Simulation summary

compound & space group & theory & result \\
\hline
Ba$_3$Ru$_2$P$_4$ & C2/c & r2SCAN meta-GGA & volume of the conventional unit cell 935.3 Å³; number of formula units Z 4; volume per atom 25.98 Å³ \\
Bi$_2$SnSe$_5$ & P1 & r2SCAN+D3(BJ) & unit cell volume 266.8 Å³; number of formula units Z 1 \\